Calculated properties

CsAsO3 in P21/c; DFT-r2SCAN; O 2p orbital occupancy per atom 5.0; VBM-referenced center of mass of the occupied O 2p partial DOS -1.76 eV
Ce2PtGa in Amm2; DFT-r2SCAN; Ce 5d orbital occupancy per atom 2.2; cerium 5d band centre (filled states only, Fermi level at zero) -2.00 eV; Ce 4f orbital occupancy per atom 1.1; cerium 4f band centre (filled states only, Fermi level at zero) -0.34 eV; Pt 5d orbital occupancy per atom 8.9; platinum 5d band centre (filled states only, Fermi level at zero) -3.46 eV
CsSc₂F₇ in Cmmm; DFT-r2SCAN; Cs 5p orbital occupancy per atom 5.9; VBM-referenced center of mass of the occupied Cs 5p partial DOS -3.66 eV; Sc 3d orbital occupancy per atom 1.0; VBM-referenced center of mass of the occupied Sc 3d partial DOS -2.45 eV; F 2p orbital occupancy per atom 5.6; VBM-referenced center of mass of the occupied F 2p partial DOS -1.70 eV
C₇H₁₀ClN in Pca2₁; r2SCAN+rVV10; Cl 3p orbital occupancy per atom 5.7; VBM-referenced center of mass of the occupied Cl 3p partial DOS -1.00 eV
TaNb3(PO4)6 in R3; DFT-r2SCAN; Ta 5d orbital occupancy per atom 2.0; VBM-referenced center of mass of the occupied Ta 5d partial DOS -7.65 eV; Nb 4d orbital occupancy per atom 2.5; VBM-referenced center of mass of the occupied Nb 4d partial DOS -6.36 eV; P 3p orbital occupancy per atom 1.0; VBM-referenced center of mass of the occupied P 3p partial DOS -8.71 eV
As₂Se₃ (arsenic triselenide) in P2₁/m; r2SCAN+rVV10; As 4s orbital occupancy per atom 1.9; VBM-referenced center of mass of the occupied As 4s partial DOS -10.44 eV; As 4p orbital occupancy per atom 2.8; Se 4p orbital occupancy per atom 4.3; VBM-referenced center of mass of the occupied Se 4p partial DOS -2.97 eV
Pt2TiS6 in C2/m; r2SCAN+rVV10; Pt 5d orbital occupancy per atom 8.2; VBM-referenced center of mass of the occupied Pt 5d partial DOS -4.29 eV; Ti 3d orbital occupancy per atom 2.5; VBM-referenced center of mass of the occupied Ti 3d partial DOS -3.13 eV; S 3p orbital occupancy per atom 4.4; VBM-referenced center of mass of the occupied S 3p partial DOS -3.21 eV
BaInGa in P4/nmm; DFT-r2SCAN; Ga 4s orbital occupancy per atom 1.4; gallium 4s band centre (filled states only, Fermi level at zero) -5.70 eV; Ga 4p orbital occupancy per atom 2.6; gallium 4p band centre (filled states only, Fermi level at zero) -2.08 eV
PtGeF₆ in C2/m; r2SCAN+rVV10; Pt 5d orbital occupancy per atom 8.3; VBM-referenced center of mass of the occupied Pt 5d partial DOS -1.02 eV; Ge 4s orbital occupancy per atom 0.5; VBM-referenced center of mass of the occupied Ge 4s partial DOS -9.76 eV; Ge 4p orbital occupancy per atom 0.7; VBM-referenced center of mass of the occupied Ge 4p partial DOS -6.92 eV
BaSrPt in C2/m; r2SCAN+rVV10; Ba 5p orbital occupancy per atom 6.0; barium 5p band centre (filled states only, Fermi level at zero) -14.02 eV; Pt 5d orbital occupancy per atom 9.6; platinum 5d band centre (filled states only, Fermi level at zero) -2.90 eV
MnRuIrAl in F-43m; DFT-r2SCAN; Mn 3d orbital occupancy per atom 5.5; manganese 3d band centre (filled states only, Fermi level at zero) -2.91 eV; Ru 4d orbital occupancy per atom 7.5; ruthenium 4d band centre (filled states only, Fermi level at zero) -2.58 eV; Ir 5d orbital occupancy per atom 8.1; iridium 5d band centre (filled states only, Fermi level at zero) -3.35 eV
CoPd3In2Se6 in P-3m1; DFT-r2SCAN; In 5p orbital occupancy per atom 1.3; Se 4p orbital occupancy per atom 4.4; selenium 4p band centre (filled states only, Fermi level at zero) -3.67 eV
BaGa2GeO6 in C2/c; DFT-r2SCAN; Ge 4s orbital occupancy per atom 0.5; VBM-referenced center of mass of the occupied Ge 4s partial DOS -7.28 eV; Ge 4p orbital occupancy per atom 1.0; VBM-referenced center of mass of the occupied Ge 4p partial DOS -4.02 eV; O 2p orbital occupancy per atom 5.1; VBM-referenced center of mass of the occupied O 2p partial DOS -1.99 eV
V2MoZn in P4/mmm; DFT-r2SCAN; V 3d orbital occupancy per atom 4.0; vanadium 3d band centre (filled states only, Fermi level at zero) -1.74 eV; Mo 4d orbital occupancy per atom 5.5; molybdenum 4d band centre (filled states only, Fermi level at zero) -2.46 eV; Zn 3d orbital occupancy per atom 9.9; zinc 3d band centre (filled states only, Fermi level at zero) -7.23 eV
C12H8Br2N2O2 in P21/c; r2SCAN+rVV10; C 2p orbital occupancy per atom 2.8; VBM-referenced center of mass of the occupied C 2p partial DOS -5.37 eV; H 1s orbital occupancy per atom 0.7; VBM-referenced center of mass of the occupied H 1s partial DOS -6.47 eV; O 2p orbital occupancy per atom 4.5; VBM-referenced center of mass of the occupied O 2p partial DOS -3.56 eV
Cs₃YBi₂S₆ in C2/m; r2SCAN+rVV10; S 3p orbital occupancy per atom 4.9; VBM-referenced center of mass of the occupied S 3p partial DOS -1.67 eV
Sc2IrGa2 in P4/mbm; DFT-r2SCAN; Sc 3d orbital occupancy per atom 1.8; scandium 3d band centre (filled states only, Fermi level at zero) -1.85 eV; Ir 5d orbital occupancy per atom 8.0; iridium 5d band centre (filled states only, Fermi level at zero) -2.35 eV; Ga 4s orbital occupancy per atom 1.1; gallium 4s band centre (filled states only, Fermi level at zero) -6.77 eV
HfZrGe in P-62m; DFT-r2SCAN; Hf 5d orbital occupancy per atom 3.1; hafnium 5d band centre (filled states only, Fermi level at zero) -1.80 eV; Zr 4d orbital occupancy per atom 3.1; zirconium 4d band centre (filled states only, Fermi level at zero) -1.48 eV; Ge 4s orbital occupancy per atom 1.3; germanium 4s band centre (filled states only, Fermi level at zero) -8.96 eV
CsTlAg2F6 in R3; DFT-r2SCAN; Cs 5p orbital occupancy per atom 5.9; VBM-referenced center of mass of the occupied Cs 5p partial DOS -6.74 eV; Tl 6s orbital occupancy per atom 0.7; VBM-referenced center of mass of the occupied Tl 6s partial DOS -6.55 eV; Tl 6p orbital occupancy per atom 0.5; VBM-referenced center of mass of the occupied Tl 6p partial DOS -4.53 eV
Li3Cu2HP4O14 in P-1; r2SCAN+U; Cu 3d orbital occupancy per atom 9.2; VBM-referenced center of mass of the occupied Cu 3d partial DOS -3.14 eV; H 1s orbital occupancy per atom 0.4; VBM-referenced center of mass of the occupied H 1s partial DOS -7.56 eV; P 3p orbital occupancy per atom 1.1; VBM-referenced center of mass of the occupied P 3p partial DOS -5.29 eV
FrTi₂Br₇ in P2₁/m; r2SCAN+U+rVV10; Ti 3d orbital occupancy per atom 2.5; VBM-referenced center of mass of the occupied Ti 3d partial DOS -1.90 eV; Br 4p orbital occupancy per atom 5.4; VBM-referenced center of mass of the occupied Br 4p partial DOS -2.35 eV
ordered MgIn₄.₅Ga₀.₅ in P4/mmm; DFT-r2SCAN; In 5s orbital occupancy per atom 1.3; indium 5s band centre (filled states only, Fermi level at zero) -4.80 eV; In 5p orbital occupancy per atom 2.0; indium 5p band centre (filled states only, Fermi level at zero) -3.54 eV; Ga 4s orbital occupancy per atom 1.5; gallium 4s band centre (filled states only, Fermi level at zero) -4.78 eV
C24H26Co in P-1; r2SCAN+rVV10; Co 3d orbital occupancy per atom 7.6; VBM-referenced center of mass of the occupied Co 3d partial DOS -1.88 eV; C 2p orbital occupancy per atom 3.1; VBM-referenced center of mass of the occupied C 2p partial DOS -6.62 eV; H 1s orbital occupancy per atom 0.6; VBM-referenced center of mass of the occupied H 1s partial DOS -6.66 eV
Ti₂RhZn in P4/mmm; DFT-r2SCAN; Ti 3d orbital occupancy per atom 3.0; titanium 3d band centre (filled states only, Fermi level at zero) -2.08 eV; Rh 4d orbital occupancy per atom 8.3; rhodium 4d band centre (filled states only, Fermi level at zero) -3.44 eV; Zn 3d orbital occupancy per atom 9.9; zinc 3d band centre (filled states only, Fermi level at zero) -7.58 eV
Cr₃Ni₂Rh₆ in P-1; DFT-r2SCAN; Cr 3d orbital occupancy per atom 4.9; chromium 3d band centre (filled states only, Fermi level at zero) -2.21 eV; Ni 3d orbital occupancy per atom 8.8; nickel 3d band centre (filled states only, Fermi level at zero) -1.99 eV; Rh 4d orbital occupancy per atom 8.2; rhodium 4d band centre (filled states only, Fermi level at zero) -3.07 eV
C₁₂H₁₂HgI₂N₂ in P-1; r2SCAN+rVV10; N 2p orbital occupancy per atom 3.5; VBM-referenced center of mass of the occupied N 2p partial DOS -4.45 eV; H 1s orbital occupancy per atom 0.7; VBM-referenced center of mass of the occupied H 1s partial DOS -5.53 eV; Hg 5d orbital occupancy per atom 10; VBM-referenced center of mass of the occupied Hg 5d partial DOS -5.69 eV
BaGeV2O8 in P-3; DFT-r2SCAN; V 3d orbital occupancy per atom 3.0; VBM-referenced center of mass of the occupied V 3d partial DOS -2.87 eV; O 2p orbital occupancy per atom 4.9; VBM-referenced center of mass of the occupied O 2p partial DOS -1.97 eV
Chevrel-phase NdMo₆S₈; DFT-r2SCAN; Nd 5d orbital occupancy per atom 1.7; Mo 4d orbital occupancy per atom 5.2; molybdenum 4d band centre (filled states only, Fermi level at zero) -2.62 eV; S 3p orbital occupancy per atom 4.5; sulfur 3p band centre (filled states only, Fermi level at zero) -3.92 eV
SrCaPd2In4 in Amm2; DFT-r2SCAN; Pd 4d orbital occupancy per atom 9.4; palladium 4d band centre (filled states only, Fermi level at zero) -3.20 eV; In 5s orbital occupancy per atom 1.2; indium 5s band centre (filled states only, Fermi level at zero) -5.67 eV; In 5p orbital occupancy per atom 2.4; indium 5p band centre (filled states only, Fermi level at zero) -2.56 eV
Na6GeI8 in Fm-3m; r2SCAN+rVV10; Ge 4s orbital occupancy per atom 2.0; VBM-referenced center of mass of the occupied Ge 4s partial DOS -6.22 eV; Ge 4p orbital occupancy per atom 1.8; I 5p orbital occupancy per atom 5.6; VBM-referenced center of mass of the occupied I 5p partial DOS -1.54 eV
La₄Ag₃Au₂ in P-3m1; DFT-r2SCAN; La 5d orbital occupancy per atom 2.4; lanthanum 5d band centre (filled states only, Fermi level at zero) -2.03 eV; La 4f orbital occupancy per atom 0.2; lanthanum 4f band centre (filled states only, Fermi level at zero) -1.99 eV; Ag 4d orbital occupancy per atom 9.8; silver 4d band centre (filled states only, Fermi level at zero) -4.84 eV
FeCo₂ in I4/mmm; DFT-r2SCAN; Fe 3d orbital occupancy per atom 6.7; iron 3d band centre (filled states only, Fermi level at zero) -2.83 eV; Co 3d orbital occupancy per atom 7.8; cobalt 3d band centre (filled states only, Fermi level at zero) -2.72 eV